intermetallic LiAg7 (Fm-3m, no. 225) | SCAN | volume of the conventional unit cell 538.4 Å³ | number of formula units Z 4
lutetium zirconium oxide Lu2ZrO5 (C2/c, no. 15) | PBEsol | volume of the conventional unit cell (32 atoms) 432.8 Å³